DFT results

FeCoPd2 (P3m1, No. 156) | SevenNet-l3i5 (machine-learned potential) | unit cell volume: 54.72 Å³ | number of atoms in the cell: 4 | volume per atom: 13.68 Å³
TaMo3 (P4/mmm, No. 123) | r²SCAN | unit cell volume: 64.58 Å³ | number of formula units Z: 1
HfMoZrCN2 (Cmcm, No. 63) | r²SCAN | unit cell volume: 277.0 Å³ | number of atoms in the cell: 24
YNiSi (P4/nmm, No. 129) | r²SCAN | unit cell volume: 106.1 Å³ | number of atoms in the cell: 6 | volume per atom: 17.69 Å³